DFT results

formula  space group  case  method  scalar surface stress ½ Tr f (positive if tensile) [N/m]
barium calcium tungstate  I4/m, no. 87  (101) surface plane, top layer half a plane of Ca, then BaO  DFT-r2SCAN  0.4
Au1 Mg1 Sr1  Pnma, no. 62  (101) surface plane, top layer SrAu, then Sr  DFT-r2SCAN  0.8
As3 In5 S3  Pmm2, no. 25  (110) surface plane, top layer half a plane of In, then S  r2SCAN+rVV10  0.6
Ba1 Ga2 Ir1 Zn1  P4/mmm, no. 123  (001) surface plane, top layer half a plane of BaZn, then IrGa2  DFT-r2SCAN  1.6